Computed values

Within r²SCAN+rVV10 with HSE06 band edges, Pbcn Mo2C(010) on P21 Te2O5(001) (remark: this method failed a lab check: a barrier's change between two metals on one substrate) is found to have an electron barrier of 0.72 eV and a hole barrier of 2.62 eV.
Pnma Ir3Si4(100) on C2/c Ta2O5(100) was studied in r²SCAN+rVV10 with HSE06 band edges (remark: this method failed a lab check: a barrier's change between two metals on one substrate), where its electron barrier equals 0.47 eV and its hole barrier equals 4.22 eV.
Within r²SCAN with HSE06 band edges, YSi/AlSb(001) (remark: this method failed a lab check: a barrier's change between two contacts on one III–V crystal; this method failed a lab check: a barrier's change between two nitrides or other such compounds on Si or Ge) is found to have an electron barrier of 0.952 eV and a hole barrier of 0.619 eV.
a Pm-3m YPt3(100) contact on Fm-3m MgO(100) was studied in r²SCAN+rVV10 with HSE06 band edges (remark: this method failed a lab check: a barrier's change between two metals on one substrate), where its electron barrier equals 3.54 eV and its hole barrier equals 3.15 eV.
a P63/mmc Ta3AlC2(0001) contact on Pnma BeAl2O4(100) was studied in r²SCAN+rVV10 with HSE06 band edges (remark: this method failed a lab check: a barrier's change between two metals on one substrate), where its electron barrier equals 4.39 eV and its hole barrier equals 4.02 eV.
Pm-3m YPt3(100) on I-42m Cu2ZnGeSe4(001) was studied in r²SCAN+rVV10 with HSE06 band edges (remark: this method failed a lab check: a barrier's change between two metals on one substrate), where its electron barrier equals 0.33 eV and its hole barrier equals 0.47 eV.
a Ni(111)/SrMoO4(112) stack was studied in r²SCAN+rVV10 with HSE06 band edges, where its electron barrier equals 0.98 eV.
a Pm-3m CoAl(110) contact on P63/m AcBr3(10-11) was studied in r²SCAN+rVV10 with HSE06 band edges (remark: this method failed a lab check: a barrier's change between two metals on one substrate), where its electron barrier equals 2.10 eV and its hole barrier equals 2.83 eV.